r²SCAN+rVV10 run on TlHgRuCl6 (C2) finished: magnetization M = 0.11 μB/atom
DFT-r2SCAN run on trigonal BSb₃N (P321), wavelength: 633, thickness: 10 finished: minimum principal-axis plasma energy ħω_p,min = 0.02 eV, plasma frequency anisotropy ωp,mid/ωp,max along the principal axes = 1, optical reflectivity at a wavelength of 633 nm = 77 %, Q_LSP (−ε′/ε″) at 633 nm = 1.09, color coordinate L* = 89, redness (a*) = -1
DFT-r2SCAN run on NbRh5 (Cmmm) finished: reflection dip wavelength λ_dip = 510 nm, reflectivity at the dip = 66 %
DFT-r2SCAN run on rhombohedral strontium calcium vanadium oxide (SrCa₂V₂O₈) (R3̄) finished: elastic shear modulus = 42.8 GPa, modulus of elasticity in tension = 112 GPa, Poisson's ratio σ = 0.31, density = 3.89 g/cc, inverse volume compressibility = 98.0 GPa, universal anisotropy index A^U = 0.77